vdW-DF3-opt2 gives TiScGe (space group P4/nmm) a unit cell volume of 108.6 Å³ and a number of formula units Z of 2. r²SCAN gives Re2Zr4N (space group Fd-3m) a unit cell volume (Z = 16) of 1916 Å³. GGA-PBE predicts that Fe3TiO6 (space group R3) has a unit-cell volume (hexagonal axes, 30 atoms) of 311.2 Å³ and a volume per atom of 10.37 Å³. GGA-PBEsol predicts that Ta (space group Im-3m) has a unit-cell volume of 35.31 Å³ and a number of atoms in the cell of 2. MS-B86bl predicts that ZrFe2Sn (space group Fm-3m) has a cell volume of 238.5 Å³ and a number of formula units Z of 4. r²SCAN gives RhP (rhodium monophosphide) (space group Cmcm) a cell volume of 123.4 Å³ and a number of atoms in the cell of 8. vdW-DF3-opt2 gives Cs2CuCl4 (caesium tetrachlorocuprate) (space group Pnma) a volume of the unit cell of 878.6 Å³ and a number of atoms in the cell of 28. HSE predicts that SrIn2CdCl6 (space group R3) has a unit cell volume (hexagonal axes) of 940.6 Å³ and a number of formula units Z of 3.